Q: What does r2SCAN meta-GGA give for Mg$_2$ZnTe$_3$ (space group Cc, monoclinic)?
A: The unit cell volume is 768.0 Å³ and the number of atoms in the cell is 24.

Task: estimate the r2SCAN meta-GGA result for Gd$_3$Pd$_6$Ga$_2$ (space group Im$\bar{3}$m, cubic).
Answer: unit cell volume (44 atoms) 846.6 Å³ and volume per atom 19.24 Å³

Q: What does PET-OMAD-S (machine-learned potential) give for ordered In$_{0.6}$Al$_{0.4}$As$_{0.8}$Sb$_{0.2}$ (space group Imm2, orthorhombic)?
A: The unit cell volume is 543.2 Å³, the number of atoms in the cell is 20 and the volume per atom is 27.16 Å³.

Q: What does r²SCANh give for Sr$_2$ZnGe$_2$O$_7$ (space group P$\bar{4}$2$_1$m, tetragonal)?
A: The unit cell volume is 352.6 Å³ and the number of formula units Z is 2.

Q: What does r2SCAN meta-GGA give for NbAuZn$_2$ (space group P4/mmm, tetragonal)?
A: The unit cell volume (4 atoms) is 63.08 Å³ and the volume per atom is 15.77 Å³.

Task: estimate the HSEsol result for Mg3O(CO3)2 (space group P-62m).
Answer: unit cell volume 130.6 Å³, number of atoms in the cell 12 and volume per atom 10.88 Å³

Q: What does r2SCAN meta-GGA give for CdZn$_3$Se$_3$Te (space group Cm, monoclinic)?
A: The unit cell volume is 410.2 Å³ and the number of formula units Z is 2.

Task: estimate the PBE+D3(BJ) result for Re$_2$Se$_3$Te (space group P3m1, trigonal).
Answer: unit cell volume 242.5 Å³, number of formula units Z 2 and volume per atom 20.21 Å³

Q: What does optB88-vdW give for PtMoTe$_4$ (space group P$\bar{3}$m1, trigonal)?
A: The unit cell volume (6 atoms) is 166.0 Å³.

Q: What does MS0 give for Rh$_5$RuAl$_6$ (space group Cmmm, orthorhombic)?
A: The unit cell volume is 314.6 Å³, the number of atoms in the cell is 24 and the volume per atom is 13.11 Å³.

Q: What does r2SCAN meta-GGA give for NaRh$_2$NbO$_6$ (space group R$\bar{3}$, rhombohedral)?
A: The unit cell volume (hexagonal axes, 60 atoms) is 715.8 Å³.

Task: estimate the r²SCAN+rVV10 result for CsSrBiCl$_6$ (space group P312, trigonal).
Answer: unit cell volume (9 atoms) 337.2 Å³ and volume per atom 37.47 Å³

Task: estimate the DFT (PBE) result for Cu$_3$VSe$_4$ (space group P$\bar{4}$3m, cubic).
Answer: unit cell volume (Z = 1) 179.5 Å³

Task: estimate the SevenNet-0 (machine-learned potential) result for Ti3VO8 (space group Immm).
Answer: unit cell volume 254.7 Å³ and number of atoms in the cell 24

Q: What does r2SCAN meta-GGA give for NbZr3O8 (space group Pmmm)?
A: The unit cell volume is 129.7 Å³ and the number of formula units Z is 1.

Q: What does DFT (PBEsol) give for Sn$_3$Ge$_7$Si$_2$ (space group Cm, monoclinic)?
A: The unit cell volume is 598.2 Å³ and the number of atoms in the cell is 24.

Task: estimate the DFT (PBEsol) result for Ir$_2$PtNiSi$_4$ (space group Pm, monoclinic).
Answer: unit cell volume 110.9 Å³, number of formula units Z 1 and volume per atom 13.87 Å³

Task: estimate the r2SCAN meta-GGA result for CaLa$_8$Ru$_4$ (space group C2/m, monoclinic).
Answer: unit cell volume 841.4 Å³ and number of formula units Z 2

Task: estimate the r2SCAN meta-GGA result for MnZn$_3$O$_4$ (space group P$\bar{4}$3m, cubic).
Answer: unit cell volume (Z = 1) 97.07 Å³ and volume per atom 12.13 Å³

Task: estimate the mBEEF result for Pb$_3$S$_2$Cl$_2$ (space group C2/m, monoclinic).
Answer: unit cell volume 453.1 Å³ and number of formula units Z 2

Task: estimate the r²SCAN+rVV10 result for Cs2Rb3KCl6 (space group C2/m).
Answer: unit cell volume 875.5 Å³, number of formula units Z 2 and volume per atom 36.48 Å³

Task: estimate the DFT-LDA result for TaMo$_3$N$_4$ (space group R$\bar{3}$m, rhombohedral).
Answer: unit cell volume (hexagonal axes) 239.0 Å³ and number of atoms in the cell 24

Task: estimate the rev-vdW-DF2 result for ZrSnSe$_4$ (space group Cmc2$_1$, orthorhombic).
Answer: unit cell volume 635.8 Å³, number of formula units Z 4 and volume per atom 26.49 Å³

Task: estimate the r2SCAN meta-GGA result for TaMoN2 (space group P-6).
Answer: unit cell volume 133.4 Å³ and number of formula units Z 3